* K2LiVBr6 (space group C2/m): r²SCAN+rVV10 density 3.61 g/cm3, energy relative to the most stable decomposition products -3 meV per atom, atomisation energy per atom 3.34 eV/atom
* orthorhombic SrZnNBr (space group #63): DFT-r2SCAN density 4.10 g/cm3, energy relative to the most stable decomposition products -32 meV per atom, atomisation energy per atom 3.55 eV/atom
* brownmillerite Sr₂MnGaO₅: r²SCAN+U density 5.25 g/cm3, energy relative to the most stable decomposition products -6 meV per atom
* monoclinic Cs₂SiTe₃ (space group #12): DFT-PBE density 3.89 g/cm3, energy relative to the most stable decomposition products -6 meV per atom, atomisation energy per atom 2.92 eV/atom
* monoclinic LiAu₂As (space group #5): DFT-r2SCAN density 10.00 g/cm3, energy relative to the most stable decomposition products 8 meV per atom, atomisation energy per atom 3.17 eV/atom
* cubic Cu₃Sn (space group #221): DFT-PBEsol density 9.273 g/cm3, average nearest-neighbor distance 2.696 Å, length of lattice vector a 3.812 Å, average of the 12 shortest interatomic distances from the Cu site 2.696 Å; vs experiment: Cu3Sn (phase not stated): density 8.9 g/cm³ (298 K)
* monoclinic Na₂SrBi₂O₅ (space group #5): r²SCAN+rVV10 density 6.69 g/cm3, atomisation energy per atom 4.15 eV/atom
* orthorhombic Ti₂Ge₂SbTe (space group #51): DFT-r2SCAN density 7.12 g/cm3, energy relative to the most stable decomposition products 23 meV per atom, atomisation energy per atom 4.17 eV/atom, DOS at the Fermi level 0.35 per eV per atom
* monoclinic Li₂Pb₂O₅ (space group #11): DFT-r2SCAN density 7.04 g/cm3, energy relative to the most stable decomposition products 43 meV per atom, atomisation energy per atom 3.89 eV/atom
* CsNaNiP2 (space group Cmcm): DFT-r2SCAN density 3.84 g/cm3, energy relative to the most stable decomposition products 6 meV per atom, atomisation energy per atom 3.20 eV/atom
* hexagonal YCo₄B (space group #191): DFT-PBE density 7.52 g/cm3, energy relative to the most stable decomposition products 11 meV per atom, atomisation energy per atom 5.39 eV/atom, DOS at the Fermi level 1.29 per eV per atom
* LiReO2F4 (space group P-421m): r²SCAN+rVV10 density 5.29 g/cm3, energy relative to the most stable decomposition products -31 meV per atom, atomisation energy per atom 4.81 eV/atom
* tetragonal Li₄TlY₃O₈ (space group #115): DFT-r2SCAN density 5.25 g/cm3, energy relative to the most stable decomposition products 41 meV per atom, atomisation energy per atom 5.38 eV/atom
* rhombohedral Ca₂EuSbO₆ (space group #146): DFT-r2SCAN density 5.41 g/cm3, energy relative to the most stable decomposition products 34 meV per atom, atomisation energy per atom 5.31 eV/atom
* POBr9 (space group P21/m): r²SCAN+D4 density 3.47 g/cm3
* cubic KNa₂Bi (space group #225): DFT-r2SCAN density 4.02 g/cm3, energy relative to the most stable decomposition products -7 meV per atom, atomisation energy per atom 1.85 eV/atom
* cubic Y₂CoCu (space group #225): DFT-PBE density 6.28 g/cm3, energy relative to the most stable decomposition products 55 meV per atom, atomisation energy per atom 4.41 eV/atom, DOS at the Fermi level 0.72 per eV per atom
* orthorhombic Ca₂CuO₃ (dicalcium cuprate) (space group #71): DFT-PBE density 4.15 g/cm3, energy relative to the most stable decomposition products 2 meV per atom, atomisation energy per atom 4.95 eV/atom; vs experiment: density 4.28 g/cm³ (single crystal, directly measured density)
* tetragonal Cs₃NiCl₅ (space group #140): r²SCAN+U+rVV10 density 3.52 g/cm3
* orthorhombic CaZr₂TiN₄ (space group #65): DFT-r2SCAN density 5.76 g/cm3, atomisation energy per atom 6.48 eV/atom, DOS at the Fermi level 0.256 per eV per atom
* monoclinic C₃O₃N₃Cl₃ (trichloroisocyanuric acid) (space group #15): r²SCAN+D4 density 2.03 g/cm3, energy relative to the most stable decomposition products 309 meV per atom
* tetragonal Pd₂Cu₂Au₅In₃ (space group #123): DFT-r2SCAN density 13.66 g/cm3, atomisation energy per atom 3.57 eV/atom, DOS at the Fermi level 0.33 per eV per atom
* TlTi2O4 (space group Immm): r²SCAN+rVV10 density 6.04 g/cm3, atomisation energy per atom 6.14 eV/atom, DOS at the Fermi level 0.369 per eV per atom
* monoclinic Ca₂NiRhO₆ (space group #14): DFT-r2SCAN density 5.25 g/cm3, energy relative to the most stable decomposition products 46 meV per atom, atomisation energy per atom 5.00 eV/atom, DOS at the Fermi level 0.25 per eV per atom